Simulation summary

AgCu4Nd (F-43m)
functional: r2SCAN meta-GGA
E above hull: 0.0 meV atom⁻¹
N(EF): 0.43 per eV per atom
unrenormalised electronic heat capacity coefficient: 6.00 mJ/(mol K²)
ρ_calc: 9.07 g/cm3

CuNi3 (I4/mmm)
functional: r2SCAN meta-GGA
E above hull: 41 meV atom⁻¹
energy of cohesion: 4.42 eV/atom
N(EF): 0.84 per eV per atom
unrenormalised electronic heat capacity coefficient: 7.88 mJ/(mol K²)
ρ_calc: 9.29 g/cm3

Sc2Pd4Zn3 (C2/m)
functional: r2SCAN meta-GGA
E above hull: 7 meV atom⁻¹
energy of cohesion: 3.94 eV/atom
N(EF): 0.35 per eV per atom
unrenormalised electronic heat capacity coefficient: 7.47 mJ/(mol K²)
ρ_calc: 8.48 g/cm3

Ni5Pt2 (C2/m), (001) face, 11.3 Å thick
functional: PBEsol+DMFT
γ: 85.82 mJ/(mol K²)

Bi2KO6Ru (R3), (0001) biaxial strain, ε∥ = -3.6%, ε⊥ = 0
functional: PBEsol+DMFT
γ: 30.97 mJ/(mol K²)

Ge2Mn2Th (I4/mmm)
functional: r2SCAN meta-GGA
isochoric molar heat capacity at 50 K: 37.0 J/(mol K)
isochoric molar heat capacity at 100 K: 81.0 J/(mol K)
isochoric molar heat capacity at 200 K: 110.0 J/(mol K)
isochoric molar heat capacity at 298 K: 118.0 J/(mol K)
isochoric molar heat capacity at 600 K: 123.0 J/(mol K)
isochoric molar heat capacity at 1000 K: 124.0 J/(mol K)

PdPt2Sr6 (P-31m)
functional: r2SCAN meta-GGA
E above hull: 38 meV atom⁻¹
energy of cohesion: 3.51 eV/atom
N(EF): 0.47 per eV per atom
unrenormalised electronic heat capacity coefficient: 9.99 mJ/(mol K²)
ρ_calc: 4.99 g/cm3
formation enthalpy with spin-orbit coupling: -0.562 eV/atom

TiGe (Immm)
functional: PBEsol+DMFT
γ: 4.266 mJ/(mol K²)

Co9HfMn2 (R-3m)
functional: r2SCAN meta-GGA
E above hull: 72 meV atom⁻¹
energy of cohesion: 4.71 eV/atom
N(EF): 0.89 per eV per atom
unrenormalised electronic heat capacity coefficient: 25.1 mJ/(mol K²)
ρ_calc: 9.10 g/cm3
formation enthalpy with spin-orbit coupling: -0.097 eV/atom

fcc iron (Fe) (Fm-3m), -1.5% [110] uniaxial strain, lateral dimensions fixed
functional: PBEsol+DMFT
γ: 19.40 mJ/(mol K²)
lab value: unstrained Fe (phase not stated): Sommerfeld coefficient = 5 mJ/(mol K²) (1 to 20 K)

CaHfAs2 (R-3m)
functional: r2SCAN meta-GGA
E above hull: 0.0 meV atom⁻¹
energy of cohesion: 4.90 eV/atom
N(EF): 0.11 per eV per atom
unrenormalised electronic heat capacity coefficient: 1.00 mJ/(mol K²)
ρ_calc: 6.72 g/cm3
formation enthalpy with spin-orbit coupling: -1.358 eV/atom

Ac2NaTe4Tl (P2/m)
functional: r²SCAN+rVV10
vib. entropy (50 K): 92.0 J/(mol K)
vib. entropy (100 K): 200.8 J/(mol K)
vib. entropy (200 K): 329.6 J/(mol K)
vib. entropy (298 K): 408.0 J/(mol K)
vib. entropy (600 K): 546.4 J/(mol K)
vib. entropy (1000 K): 648.0 J/(mol K)

melt-quenched amorphous (Si0.58Ge0.3Zr0.12)O2
functional: r²SCAN+rVV10
remark: a learned potential made the glass; the cells have voids
S_vib(300 K): 2.00 k_B per atom
zero point energy EZP: 92.5 meV atom⁻¹

ZrTe5 (zirconium pentatelluride) (Cmcm)
functional: r²SCAN+rVV10
E above hull: 0.0 meV atom⁻¹
energy of cohesion: 3.66 eV/atom
N(EF): 0.03 per eV per atom
unrenormalised electronic heat capacity coefficient: 0.36 mJ/(mol K²)
ρ_calc: 5.95 g/cm3
formation enthalpy with spin-orbit coupling: -0.568 eV/atom
lab value: density = 6.079 g/cm³ (298 K, pycnometry)

Mg3HgSe4 (P-43m)
functional: DFT (PBEsol)
minimum optical phonon frequency ω_min at the Γ point (imaginary modes negative): 38.51 cm-1
orientationally averaged electronic relative permittivity εr,∞: 6.133
mean linear expansion coefficient α at 300 K: 3.761 ppm/°C
mode-averaged Grüneisen parameter at T = 300 K: 0.380
constant-pressure heat capacity at 300 K: 186.72 J/(mol K)
S_298.15: 298.80 J/(mol K)

AsMnMo, (110) slab, slab thickness of about 8 Å, indexed in the ordered cell, Mn atoms nearest the surface replaced with Ti
functional: PBEsol+DMFT
γ: 4.686 mJ/(mol K²)

Au2MnPd (I-4m2)
functional: r2SCAN meta-GGA
E above hull: 0.0 meV atom⁻¹
energy of cohesion: 3.89 eV/atom
N(EF): 0.27 per eV per atom
unrenormalised electronic heat capacity coefficient: 2.60 mJ/(mol K²)
ρ_calc: 14.26 g/cm3
formation enthalpy with spin-orbit coupling: -0.356 eV/atom

FeRu6W (P4/mmm), strained +3.38% in shear between [001] and [110]
functional: PBEsol+DMFT
remark: not the ground state
γ: 38.608 mJ/(mol K²)

Co2CuY2 (Immm)
functional: r2SCAN meta-GGA
E above hull: 64 meV atom⁻¹
energy of cohesion: 4.43 eV/atom
N(EF): 0.52 per eV per atom
unrenormalised electronic heat capacity coefficient: 6.10 mJ/(mol K²)
ρ_calc: 6.62 g/cm3

Ca3Mg4Y (P4/mmm)
functional: r2SCAN meta-GGA
E above hull: 16 meV atom⁻¹
energy of cohesion: 2.24 eV/atom
N(EF): 0.73 per eV per atom
unrenormalised electronic heat capacity coefficient: 13.84 mJ/(mol K²)
ρ_calc: 2.10 g/cm3

Br3F3Ti2 (Amm2)
functional: PBEsol+DMFT
γ: 20.920 mJ/(mol K²)

CoInLa2 (Cmcm)
functional: PBEsol+DMFT
γ: 8.096 mJ/(mol K²)

Ge4NiTi (F222)
functional: PBEsol+DMFT
γ: 8.274 mJ/(mol K²)

SrRuO3 (SRO) (P6_3/mmc), double counting: following, bands: pbesol, kelvin: 600
functional: PBEsol+DMFT at 600 K
magnetic-ion contribution to the states at the poorer edge of the DMFT gap (0 if there is no gap or a wide band sets it): 0.00 %
electronic heat capacity coefficient by DMFT: 21.0 mJ/(mol K²)
lab value: SrRuO3 (Pnma): Sommerfeld coefficient = 33 mJ/(mol K²)